Crystal & Symmetry & Theory & Remark & Result \\
\hline
CoGeMn₂ & F4̄3m, cubic & GGA-PBEsol & doubtful & total spin moment per formula unit 3.00 μB \\
BaCo₂Sb₂ & I4/mmm, tetragonal & HSE & doubtful: it relaxed to a cell whose proportions differ from the given one's by over 8% & total spin moment 3.87 μB/formula unit \\